Computed values

crystal	symmetry	functional	result
cubic SnNi2U	-	rSCAN	unit cell volume 264.7 Å³; number of atoms in the cell 16
CrCoO3	Pnma, orthorhombic	r²SCAN+U	volume of the unit cell (Z = 4) 188.8 Å³
NaRb2NF6	Fm-3m, cubic	SCAN+rVV10	cell volume V (Z = 4) 539.7 Å³
Cd2Na2RbCsO4	C2, monoclinic	DFT-PBEsol	unit cell volume 368.4 Å³; number of formula units Z 2; volume per atom 18.42 Å³
LaCuSi	I-4m2	vdW-DF2	unit-cell volume (Z = 4) 277.6 Å³; volume per atom 23.13 Å³
Ru3PuC	Pm-3m, cubic	DFT (r2SCAN)	cell volume V (Z = 1) 71.48 Å³
TiHfSe4	P2/m, monoclinic	rVV10	unit-cell volume 144.7 Å³; number of formula units Z 1; volume per atom 24.12 Å³
Al2SbAs	I-42d	HSE06+D3	unit cell volume 399.0 Å³; number of formula units Z 4